Computed values

## ZrCoPt2 in P4/mmm
DFT-r2SCAN results
reflectance (450 nm): 59 %
reflectance (550 nm): 59 %
reflectance (633 nm): 61 %
reflectance (650 nm): 60 %

## hexagonal AlSrSi in P6_3/mmc
DFT-r2SCAN results
reflectance (450 nm): 41 %
reflectance (550 nm): 38 %
reflectance (633 nm): 29 %
reflectance (650 nm): 27 %

## monoclinic Al5Zn2 in C2/c
DFT-r2SCAN results
reflectance (450 nm): 90 %
reflectance (550 nm): 89 %
reflectance (633 nm): 87 %
reflectance (650 nm): 87 %

## tetragonal BiYLaO2 in I4mm
DFT-r2SCAN results
reflectance (450 nm): 18 %
reflectance (550 nm): 11 %
reflectance (633 nm): 51 %
reflectance (650 nm): 55 %

## Y2NiRuGa4 in Amm2
DFT-r2SCAN results
reflectance (450 nm): 45 %
reflectance (550 nm): 51 %
reflectance (633 nm): 54 %
reflectance (650 nm): 54 %

## hexagonal AlHf4C2P in P-6m2
DFT-r2SCAN results
reflectance (450 nm): 44 %
reflectance (550 nm): 44 %
reflectance (633 nm): 50 %
reflectance (650 nm): 50 %

## ZrTiAs2 in P-6m2
DFT-r2SCAN results
reflectance (450 nm): 42 %
reflectance (550 nm): 44 %
reflectance (633 nm): 48 %
reflectance (650 nm): 50 %

## Ta2VB4 in Immm
DFT-r2SCAN results
reflectance (450 nm): 50 %
reflectance (550 nm): 49 %
reflectance (633 nm): 51 %
reflectance (650 nm): 52 %

## cubic ZnAuPtZr in F-43m
DFT-r2SCAN results
reflectance (450 nm): 35 %
reflectance (550 nm): 46 %
reflectance (633 nm): 43 %
reflectance (650 nm): 48 %

## hexagonal SnPtSm in P-62m
DFT-r2SCAN results
reflectance (450 nm): 46 %
reflectance (550 nm): 52 %
reflectance (633 nm): 51 %
reflectance (650 nm): 53 %

## cubic IrFe15 in Pm-3m
DFT-r2SCAN results
reflectance (450 nm): 49 %
reflectance (550 nm): 53 %
reflectance (633 nm): 55 %
reflectance (650 nm): 55 %

## rhombohedral ScP2S6 in R3
r2SCAN+rVV10 results
reflectance (450 nm): 22 %
reflectance (550 nm): 17 %
reflectance (633 nm): 15 %
reflectance (650 nm): 14 %

## Tc3P in I-42m
DFT-r2SCAN results
reflectance (450 nm): 62 %
reflectance (550 nm): 64 %
reflectance (633 nm): 63 %
reflectance (650 nm): 64 %

## NiSbP in P213
DFT-r2SCAN results
reflectance (450 nm): 61 %
reflectance (550 nm): 61 %
reflectance (633 nm): 62 %
reflectance (650 nm): 61 %

## monoclinic Ti4CO5 in C2/m
r2SCAN+U results
reflectance (450 nm): 18 %
reflectance (550 nm): 15 %
reflectance (633 nm): 21 %
reflectance (650 nm): 23 %

## monoclinic CuBSe2 in C2/m
DFT-r2SCAN results
reflectance (450 nm): 17 %
reflectance (550 nm): 18 %
reflectance (633 nm): 38 %
reflectance (650 nm): 40 %